First-principles data

| Formula | Space group | Functional | Unit cell volume (Z = 4) [Å³] | Volume per atom [Å³] |
|---|---|---|---|---|
| Ge2C | I-4m2 | vdW-DF-cx | 186.7 | 15.56 |